Calculated properties

Within DFT (r2SCAN), BaSrGa2H10 (space group No. 44) is found to have a volume of the unit cell of 362.8 Å³ and a number of formula units Z of 2.
Within DFT (r2SCAN), Cs2SrSnI6 (space group No. 11) is found to have a volume of the unit cell of 938.0 Å³, a number of atoms in the cell of 20 and a volume per atom of 46.90 Å³.
CsRbAgF6 (space group No. 8) was studied in DFT (r2SCAN), where its volume of the unit cell equals 320.6 Å³ and its number of atoms in the cell equals 18.
TaWTiN3 (space group P-6) was studied in MACE-MPA-0 (machine-learned potential), where its volume of the unit cell equals 63.93 Å³ and its number of atoms in the cell equals 6.
BeO (space group Fm-3m) was studied in DFT (r2SCAN), where its volume of the unit cell (8 atoms) equals 47.44 Å³.
InGaNAs (space group No. 160) was studied in DFT (PBE), where its volume of the unit cell (hexagonal axes, 12 atoms) equals 236.9 Å³ and its volume per atom equals 19.74 Å³.
Hg7CdGa16O32 (space group No. 215) was studied in DFT (r2SCAN), where its volume of the unit cell equals 654.6 Å³, its number of formula units Z equals 1 and its volume per atom equals 11.69 Å³.
Within r2SCAN+U, Li6CrCl8 (space group I4/mmm) is found to have a volume of the unit cell (Z = 2) of 543.6 Å³.
B1 YSe was studied in DFT (PBE), where its volume of the unit cell (Z = 4) equals 191.9 Å³.
Within r2SCAN+SOC, γ-Nb4N3 (space group No. 139) is found to have a volume of the unit cell of 166.5 Å³ and a number of atoms in the cell of 14.
Te2Cl (space group No. 62) was studied in HSEsol, where its volume of the unit cell (Z = 8) equals 740.6 Å³ and its volume per atom equals 30.86 Å³.
TiTaCN (space group No. 160) was studied in rev-vdW-DF2, where its volume of the unit cell (hexagonal axes) equals 124.8 Å³ and its number of atoms in the cell equals 12.